Crystal  Symmetry  Functional  Result
Al3Sc2In2N7  I4/mmm  PET-OMAD-S (machine-learned potential)  cell volume 294.6 Å³; number of formula units Z 2; volume per atom 10.52 Å³
YIn2AlN4  Pm  HSE06  cell volume (Z = 1) 116.6 Å³